Simulation summary

trigonal ScPbIO6 (space group P312)
functional: HSE06
unit cell volume (Z = 1): 132.3 Å³

cubic CoIn (space group Pm-3m)
functional: PBEsol
unit cell volume: 28.89 Å³
number of formula units Z: 1
volume per atom: 14.44 Å³

Sc6CSb2 (space group Fm-3m)
functional: r2SCAN
volume of the unit cell: 733.3 Å³
number of formula units Z: 4

orthorhombic MgNiIn4 (space group Cmcm)
functional: r2SCAN
unit-cell volume (Z = 4): 516.0 Å³

cubic NbVMn4 (space group F-43m)
functional: r2SCAN
cell volume V (Z = 4): 331.2 Å³

Rb2TiBr6 (space group Fm-3m)
functional: r²SCAN+D3(BJ)
unit-cell volume (Z = 4): 1132 Å³

rhombohedral K2CdSnBr6 (space group R3)
functional: AM05
cell volume V (hexagonal axes): 1037 Å³
number of formula units Z: 3
volume per atom: 34.56 Å³

tetragonal IrCu3 (space group P4/nmm)
functional: r2SCAN
unit cell volume: 98.00 Å³
number of formula units Z: 2

TaO2 (space group Fmm2)
functional: HSE06+D3(BJ)
volume of the conventional unit cell (Z = 4): 145.2 Å³

orthorhombic TaMoN2 (space group Pmm2)
functional: PET-OMat-S (machine-learned potential)
cell volume V (4 atoms): 42.26 Å³
volume per atom: 10.56 Å³

hexagonal FeCo3 (space group P-6m2)
functional: MACE-MPA-0 (machine-learned potential)
cell volume (Z = 1): 45.26 Å³

rhombohedral AlBNP (space group R3m)
functional: PET-OMAD-S (machine-learned potential)
cell volume (hexagonal axes, 12 atoms): 136.9 Å³

monoclinic Ba2CaCuSb2F14 (space group C2/c)
functional: r2SCAN
cell volume V: 1241 Å³
number of formula units Z: 4
volume per atom: 15.51 Å³

rhombohedral Cu2Cl3 (space group R-3c)
functional: PBEsol
cell volume V (hexagonal axes, Z = 6): 538.6 Å³

orthorhombic K4SiGeP4 (space group I222)
functional: SCAN+rVV10
volume of the conventional unit cell: 544.5 Å³
number of formula units Z: 2

tetragonal TiV2Ga (space group P4_2/mmc)
functional: r2SCAN
cell volume V: 118.3 Å³
number of atoms in the cell: 8
volume per atom: 14.79 Å³

rhombohedral Cu3AgO2 (space group R-3m)
functional: LDA
volume of the conventional unit cell (hexagonal axes, Z = 3): 236.2 Å³

triclinic Cd2HgZnTe4 (space group P1)
functional: HSE06
volume of the unit cell: 269.2 Å³
number of formula units Z: 1

tetragonal HfZrCu2 (space group P4mm)
functional: WC
volume of the unit cell: 66.81 Å³
number of atoms in the cell: 4

trigonal MoTa3Co8 (space group P3m1)
functional: MACE-MPA-0 (machine-learned potential)
cell volume (12 atoms): 151.6 Å³

Y3ZnC3 (space group Pmma)
functional: r²SCAN+D4
volume of the conventional unit cell (14 atoms): 248.1 Å³
volume per atom: 17.72 Å³

monoclinic CrV2O5 (space group C2/c)
functional: r2SCAN
cell volume V: 321.6 Å³
number of atoms in the cell: 32

cubic Lu2Pt2O7 (space group Fd-3m)
functional: r2SCAN
volume of the unit cell (88 atoms): 1033 Å³

Ti6RhAl2 (space group P-62m)
functional: r2SCAN
conventional cell volume: 149.9 Å³
number of atoms in the cell: 9

trigonal Al6N5Sb (space group P3m1)
functional: PBEsol
cell volume V: 154.0 Å³
number of formula units Z: 1
volume per atom: 12.84 Å³

orthorhombic Cs4AgAu3O4 (space group Fmm2)
functional: r²SCAN+rVV10
conventional cell volume (48 atoms): 1252 Å³

ThSbNSe2 (space group P4/nmm)
functional: r²SCAN+rVV10
volume of the conventional unit cell: 238.4 Å³
number of atoms in the cell: 10

beta-magnesium molybdate
functional: r2SCAN
cell volume V (Z = 8): 642.2 Å³
volume per atom: 13.38 Å³

BaSi2 (space group P6/mmm)
functional: PBE+D3
cell volume V (3 atoms): 73.64 Å³

orthorhombic Ir2Si (space group Pnma)
functional: r²SCAN+SOC
unit cell volume: 161.4 Å³
number of atoms in the cell: 12

triclinic Be2AlGaSi2P6 (space group P1)
functional: MACE-MPA-0 (machine-learned potential)
unit cell volume: 217.2 Å³
number of formula units Z: 1
volume per atom: 18.10 Å³

KTi2F7 (space group Cmmm)
functional: PET-OMat-S (machine-learned potential)
unit cell volume: 272.0 Å³
number of formula units Z: 2